Cu2SrO4 [I41/a] (600 K) was studied in r2SCAN, where its lattice contribution to the thermal conductivity equals 6.9 W/(m·K), its isotopically pure lattice thermal conductivity equals 6.9 W/(m·K), its lattice thermal conductivity at a crystallite size of 100 nm equals 4.9 W/(m·K), its lattice thermal diffusivity (D_lat) equals 2.1 mm²/s, its ρc_v equals 3.21 MJ/(m³ K) and its heat-capacity-weighted mean anharmonic linewidth relative to frequency (%) equals 2.7. Ga4Cu2RhSr [R-3m] was studied in r2SCAN, where its spectral width of the indefinite-permittivity range equals 0.55 eV and its average interband ε₂ between 800 and 2500 nm equals 24. Within r2SCAN, La3Gd5O12 [I212121] is found to have a ΔH_f of -3.7 eV per atom. Within r2SCAN, Pt7Pd2NiSb2 [Cmmm] is found to have an electronic density of states N(E_F) with SO coupling of 0.71 per eV per atom. A neutral tellurium vacancy (site 3 of 3) in SnPb4Se2Te3 [Imm2] (30-atom supercell, referenced to the pure elements) was studied in r²SCAN+SOC (remark: doubtful: it includes the strain energy of another functional's geometry), where its formation energy equals 1.9 eV. Gd2Si2O7 (gadolinium disilicate) [P21/c] was studied in r2SCAN, where its c_v at 298 K equals 0.390 J/g·K. Within HSE06, Np2ZnCaO8 [Cmmm] is found to have a computed energy gap of 3.2 eV. Within r2SCAN, KNa2Cu2AgP2 [C2/m] is found to have a K_0 of 38 GPa. Sn2Ag2Sr [P4/nmm] was studied in LDA (remark: doubtful), where its N(E) within ~0.2 eV of E_F equals 0.469 states/eV per atom. A slab model of the (100) surface of Ru5Nb3Ti2 (~13 Å thick ({211} of the parent cubic lattice), outermost Ru replaced by Co) was studied in r2SCAN, where its N(E) within ~0.2 eV of E_F equals 0.599 states/eV per atom. glassy La0.52Nb0.48O1.98 was studied in r²SCAN+rVV10 (remark: a learned potential made the glass), where its harmonic specific heat at 100 K equals 0.183 J/g·K, its harmonic specific heat at 150 K equals 0.262 J/g·K, its harmonic specific heat at 200 K equals 0.320 J/g·K, its harmonic specific heat at 250 K equals 0.362 J/g·K, its harmonic specific heat at 300 K equals 0.392 J/g·K and its harmonic specific heat at 400 K equals 0.431 J/g·K. Within r²SCAN+rVV10, CH3O7PrS [P43] is found to have a second-order elastic constant C11 of 91.2 GPa, a second-order elastic constant C12 of 10.9 GPa, a second-order elastic constant C13 of 28.5 GPa, a second-order elastic constant C33 of 102 GPa, a second-order elastic constant C44 of 27.5 GPa and a second-order elastic constant C66 of 10.4 GPa. Ta4Pd3Te16 [C2/m] was studied in r²SCAN+rVV10, where its DOS at the Fermi level equals 0.38 per eV per atom. Within r²SCAN with spin–orbit coupling, SrCaMnNbO6 [I-4m2] is found to have a magnetic anisotropy energy density of 1.19 MJ/m³ and an E_MAE of 0.92 meV per magnetic atom. double perovskite IrMgLa2O6 was studied in r2SCAN (remark: may be too low, without LO-TO splitting), where its upper limit of the phonon spectrum equals 699 cm⁻¹. Within r2SCAN, ZnAu4Sc3 [P4/mmm] is found to have a reflectance at 450 nm of 43 %, a reflectance at 550 nm of 51 %, a reflectance at 633 nm of 53 % and a reflectance at 650 nm of 53 %. C2H6ClNO4S2 [P21/c] was studied in r²SCAN+rVV10, where its energy separation between the two highest valence bands equals 0.00 eV. Within r²SCAN with HSE06 band edges, W3Ni on a-Al2O3 (remark: a learned potential made the glass; doubtful) is found to have a hole Schottky barrier of 4.213 eV. Within r2SCAN, Pd8Sb [I4/mmm] is found to have an imaginary part of the interband dielectric function at 0.5 eV of 124, an imaginary part of the interband dielectric function at 0.75 eV of 69, an imaginary part of the interband dielectric function at 1 eV of 44, an imaginary part of the interband dielectric function at 1.25 eV of 32, an imaginary part of the interband dielectric function at 1.5 eV of 26 and an imaginary part of the interband dielectric function at 2 eV of 19. AuAgPd8 [P2/m] was studied in PBEsol, where its K_0 equals 192 GPa. Within r2SCAN, the (101) surface of Na2Ta5N8 [P2/c] is found to have a surface energy σ of 1.1 J m-2. Within HSE06, cryolite-type trisodium hexafluoroferrate is found to have a computed lowest direct bandgap of 5.39 eV. Within r2SCAN, In4PtSr [Cmcm] is found to have a K_0 of 61 GPa. C24H40O6 [P-1] was studied in r²SCAN+rVV10 shifted to the HSE06 gap, where its direct optical absorption onset E_onset at 1 μm⁻¹ equals 5.89 eV, its computed absorption threshold measured from the band-gap energy equals 0.10 eV, its direct optical absorption onset E_onset at 10 μm⁻¹ equals 6.34 eV, its direct-transition absorption coefficient α(589 nm) equals 0.00 per μm and its ideal solar conversion efficiency of a 0.5 micron thick PV cell without phonon-assisted absorption equals 0.0 %.